At the r2SCAN+U level, trigonal Sr<sub>3</sub>Ta<sub>2</sub>MoO<sub>9</sub> [P-3m1] shows an elastic tensor component C<sub>11</sub> of 290 GPa, an elastic tensor component C<sub>12</sub> of 113 GPa, an elastic tensor component C<sub>13</sub> of 141 GPa, an elastic tensor component C<sub>33</sub> of 270 GPa, an elastic tensor component C<sub>44</sub> of 118 GPa and an elastic tensor component C<sub>14</sub> of -37.6 GPa.

At the r2SCAN meta-GGA level, monoclinic ZrNbO<sub>4</sub> [C2/m] shows an elastic tensor component C<sub>11</sub> of 299 GPa, an elastic tensor component C<sub>12</sub> of 145 GPa, an elastic tensor component C<sub>13</sub> of 102 GPa, an elastic tensor component C<sub>22</sub> of 343 GPa, an elastic tensor component C<sub>23</sub> of 95.7 GPa and an elastic tensor component C<sub>33</sub> of 315 GPa.

At the r2SCAN+rVV10 level, TlYbSe2 [R-3m] shows an elastic tensor component C<sub>11</sub> of 79.7 GPa, an elastic tensor component C<sub>12</sub> of 22.5 GPa, an elastic tensor component C<sub>13</sub> of 31.0 GPa, an elastic tensor component C<sub>33</sub> of 70.7 GPa, an elastic tensor component C<sub>44</sub> of 27.1 GPa and an elastic tensor component C<sub>14</sub> of 11.3 GPa.

According to r2SCAN meta-GGA, orthorhombic K<sub>3</sub>MoN<sub>3</sub> [Cmcm] has an elastic tensor component C<sub>11</sub> of 92.8 GPa, an elastic tensor component C<sub>12</sub> of 22.7 GPa, an elastic tensor component C<sub>13</sub> of 31.2 GPa, an elastic tensor component C<sub>22</sub> of 94.9 GPa, an elastic tensor component C<sub>23</sub> of 39.7 GPa and an elastic tensor component C<sub>33</sub> of 103 GPa.

According to r2SCAN meta-GGA, tetragonal ordered Cd<sub>0.2</sub>Zn<sub>0.8</sub>O [I-4m2] has an elastic tensor component C<sub>11</sub> of 204 GPa, an elastic tensor component C<sub>12</sub> of 85.4 GPa, an elastic tensor component C<sub>13</sub> of 130 GPa, an elastic tensor component C<sub>33</sub> of 167 GPa, an elastic tensor component C<sub>44</sub> of 45.6 GPa and an elastic tensor component C<sub>66</sub> of 16.8 GPa.

According to r2SCAN+rVV10, monoclinic Nb<sub>2</sub>RhS<sub>6</sub> [C2/m] has an elastic tensor component C<sub>44</sub> of 39.4 GPa, an elastic tensor component C<sub>55</sub> of 17.8 GPa, an elastic tensor component C<sub>66</sub> of 12.2 GPa, an elastic tensor component C<sub>15</sub> of 4.0 GPa, an elastic tensor component C<sub>25</sub> of 4.1 GPa and an elastic tensor component C<sub>35</sub> of 20.4 GPa.

At the r2SCAN+U level, triclinic PbCoHBP<sub>2</sub>O<sub>9</sub> [P-1] shows an elastic tensor component C<sub>24</sub> of 4.1 GPa, an elastic tensor component C<sub>25</sub> of -2.0 GPa, an elastic tensor component C<sub>26</sub> of -2.5 GPa, an elastic tensor component C<sub>34</sub> of -5.6 GPa, an elastic tensor component C<sub>35</sub> of 3.3 GPa and an elastic tensor component C<sub>36</sub> of -2.2 GPa.

According to r2SCAN+U, triclinic SrMgCr(PO<sub>4</sub>)<sub>2</sub> [P-1] has an elastic tensor component C<sub>11</sub> of 160 GPa, an elastic tensor component C<sub>12</sub> of 63.8 GPa, an elastic tensor component C<sub>13</sub> of 53.8 GPa, an elastic tensor component C<sub>22</sub> of 166 GPa, an elastic tensor component C<sub>23</sub> of 67.4 GPa and an elastic tensor component C<sub>33</sub> of 152 GPa.

According to r2SCAN meta-GGA, Nb4Rh5As5 [I-4] has an elastic tensor component C<sub>16</sub> of -13.4 GPa.

According to r2SCAN meta-GGA, orthorhombic Mn<sub>5</sub>Si [Amm2] has an elastic tensor component C<sub>11</sub> of 158 GPa, an elastic tensor component C<sub>12</sub> of 61.5 GPa, an elastic tensor component C<sub>13</sub> of 73.6 GPa, an elastic tensor component C<sub>22</sub> of 165 GPa, an elastic tensor component C<sub>23</sub> of 66.2 GPa and an elastic tensor component C<sub>33</sub> of 122 GPa.

According to r2SCAN meta-GGA, orthorhombic CaB<sub>2</sub>S<sub>4</sub> [Cccm] has an elastic tensor component C<sub>44</sub> of 20.9 GPa, an elastic tensor component C<sub>55</sub> of 28.9 GPa and an elastic tensor component C<sub>66</sub> of 35.1 GPa.

According to r2SCAN meta-GGA, monoclinic Y<sub>2</sub>Mg<sub>2</sub>Pd<sub>3</sub> [C2/m] has an elastic tensor component C<sub>11</sub> of 108 GPa, an elastic tensor component C<sub>12</sub> of 76.4 GPa, an elastic tensor component C<sub>13</sub> of 56.8 GPa, an elastic tensor component C<sub>22</sub> of 104 GPa, an elastic tensor component C<sub>23</sub> of 57.1 GPa and an elastic tensor component C<sub>33</sub> of 93.3 GPa.

At the r2SCAN+rVV10 level, BaYGaS4 [P21/m] (remark: elastically unstable) shows an elastic tensor component C<sub>46</sub> of -6.4 GPa.

At the r2SCAN meta-GGA level, monoclinic Mg<sub>3</sub>Co<sub>2</sub>Ga<sub>7</sub> [C2/c] shows an elastic tensor component C<sub>46</sub> of -1.4 GPa.

According to r2SCAN meta-GGA, tetragonal Hf<sub>2</sub>Pd<sub>9</sub>Ag [P4/mmm] has an elastic tensor component C<sub>11</sub> of 230 GPa, an elastic tensor component C<sub>12</sub> of 151 GPa, an elastic tensor component C<sub>13</sub> of 146 GPa, an elastic tensor component C<sub>33</sub> of 228 GPa, an elastic tensor component C<sub>44</sub> of 91.1 GPa and an elastic tensor component C<sub>66</sub> of 97.4 GPa.

At the r2SCAN meta-GGA level, orthorhombic EuNi<sub>2</sub>P<sub>4</sub> [Fddd] shows an elastic tensor component C<sub>44</sub> of 50.6 GPa, an elastic tensor component C<sub>55</sub> of 66.8 GPa and an elastic tensor component C<sub>66</sub> of 42.9 GPa.